Q: What does r2SCAN give for Sr2As6O11 (P1)?
A: The static k value is 11.1.

Task: estimate the r2SCAN result for GdInO2 (C2/c).
Answer: volume per atom 17.0 Å^3/atom

Q: What does PBEsol give for tetragonal ordered CdS0.8Te0.2 (I-4)?
A: The calculated direct gap Eg,dir is 0.853 eV.
Experimentally, CdS0.8Te0.2 (alloy, wurtzite, P63mc) has an optical gap of 2.0 eV (film, direct allowed transition, optical transmission).

Task: estimate the r2SCAN result for monoclinic Rh3PtGa2 (P2/m).
Answer: volume per atom 14.0 Å^3/atom

Q: What does r2SCAN give for tetragonal Ti2Fe2Pt2GaAl (P-4m2)?
A: The average Bader charge of Ti is 1.46 e, the average Bader charge of Fe is -0.33 e, the average Bader charge of Pt is -2.18 e, the average Bader charge of Ga is 0.26 e and the average Bader charge of Al is 1.84 e.

Q: What does PBEsol+DMFT at 600 K with a fixed double counting, paramagnetic give for orthorhombic Sr2NiRh2 (Cmce)?
A: The PM-state E_gap (DMFT) is 0.0 eV, the DMFT mass renormalization is 1.58, the γ per formula unit (DMFT) is 27.1 mJ/(mol K²), the largest equal-time local moment along one axis in DMFT is 1.09 Bohr magnetons and the maximum persistent local magnetic moment along one axis in the paramagnetic state (DMFT) is 0.30 Bohr magnetons.

Q: What does r2SCAN+rVV10 give for TlSeO2F (P21/m)?
A: The O 2p orbital occupancy per atom is 4.8, the DOS-weighted average of E − E_VBM over occupied O 2p states is -2.84 eV, the F 2p orbital occupancy per atom is 5.5 and the DOS-weighted average of E − E_VBM over occupied F 2p states is -4.42 eV.

Q: What does r2SCAN give for tetragonal Pd3Pt (I4/mmm)?
A: The calculated Eg (with SOC) is 0.00 eV.

Task: estimate the r2SCAN+U result for HgMoO4 (P2/c).
Answer: magnetic moment per atom 0.00 μB per atom

Task: estimate the r2SCAN result for cubic cobalt triantimonide (Im-3).
Answer: calculated band-gap energy 0.43 eV
As measured, CoSb3 (Im-3) has a band gap of 0.2 eV (skutterudite, approximate value).

Q: What does r2SCAN give for monoclinic Cu2ZnSiTe2S2 (C2) (at 300 K)?
A: The lattice contribution to the thermal conductivity is 5.9 W/m-K, the κ_lat without phonon-isotope scattering is 6.0 W/m-K, the κ_lat (grain size 100 nm) is 2.5 W/m-K, the thermal diffusivity of the lattice is 3.4 mm²/s, the isochoric volumetric heat capacity is 1.74 MJ/(m³ K) and the heat-capacity-weighted mean anharmonic linewidth relative to frequency (%) is 2.4.

Task: estimate the r2SCAN result for triclinic Sc4MgSi2 (P-1).
Answer: volume per atom 20.6 Å^3/atom

Task: estimate the HSE06 result for Ag3RhF8 (C222).
Answer: size of the largest magnetic moment inside any silver atomic sphere 0.55 Bohr magnetons and size of the largest magnetic moment inside any fluorine atomic sphere 0.17 Bohr magnetons

Q: What does r2SCAN give for a monoclinic Y2Cr2Si2C(100) slab (C2/m) (outermost layer Y, subsurface C and, on the other side, outermost layer Si, subsurface Cr)?
A: The averaged surface energy E_surf is 1.99 J/m^2 and the average isotropic surface stress (positive = tensile) is 0.8 N/m.

Task: estimate the r2SCAN result for triclinic Pd13Sn2 (P-1).
Answer: electric field gradient Vzz at Sn 1.11 ×10²¹ V/m² and electric field gradient asymmetry η at the tin nucleus 0.99

Q: What does r2SCAN give for tetragonal ScPt2Au (P4/mmm)?
A: The CIELAB lightness is 85, the CIELAB a* (+ red, − green) is -1, the color parameter b* is -3 and the CIELAB chroma is 3.

Task: estimate the r2SCAN+SOC result for orthorhombic CoPt2Zn (Pmmm).
Answer: Co orbital magnetic moment (spin quantization axis along b) 0.082 Bohr magnetons

Task: estimate the r2SCAN+rVV10 result for trigonal Ba2Pt (P-3m1) (face: (0 0 1)).
Answer: surface energy weighted by Wulff facet area fractions 0.41 J/m^2, dominant facet family's share of the equilibrium crystal shape (ECS) area 36 %, Wulff shape flatness 1.74, degree of elongation of the equilibrium particle shape 1, sphericity of the Wulff shape 0.88 and 5 nm particle formation energy -0.510 eV/atom

Q: What does r2SCAN+rVV10 give for wurtsalt ZnZrN2 (P3m1)?
A: The volume per atom is 12.2 Å^3/atom.

Q: What does r2SCAN give for cubic NbMnCoRu (F-43m)?
A: The first-neighbor distance r(Mn–Co) is 2.64 Å, the first-neighbor distance r(Mn–Ru) is 2.64 Å and the first-neighbor distance r(Nb–Co) is 2.64 Å.

Q: What does HSE06 give for the point defect Se_Zn in tetragonal ordered ZnTe0.5Se0.5 (I-42d) (remark: further charges may be stable)?
A: The (2+/+) double donor level above the valence band is 0.11 eV, the (2+/+) double donor level below the conduction band is 2.17 eV, the (+/0) donor level above the valence band is 0.26 eV, the donor ionization energy (+/0) is 2.02 eV, the (0/2-) transition level above the valence band is 1.58 eV and the (0/2-) transition level below the conduction band is 0.70 eV.

Task: estimate the r2SCAN result for triclinic calcium fluorovanadate (P-1).
Answer: root mean square displacement (RMSD) of Ca along the crystallographic a axis at 298 K 0.085 Å, rms displacement of Ca along the b axis at 298 K 0.100 Å, u_rms of Ca along c at 298 K 0.096 Å, root mean square displacement (RMSD) of V along the crystallographic a axis at 298 K 0.077 Å, rms displacement of V along the b axis at 298 K 0.078 Å and u_rms of V along c at 298 K 0.076 Å

Q: What does r2SCAN give for monoclinic ordered TaSe0.75S1.25 (Cm)?
A: The calculated band-gap energy is 0.00 eV.

Task: estimate the r2SCAN with HSE06 band edges result for the point defect V_Ba in orthorhombic Ba2BN2F (Pnma) (site 4c at 0.18 0.25 0.51).
Answer: PL FWHM (300 K, electron capture, initial charge -1) 0.48 eV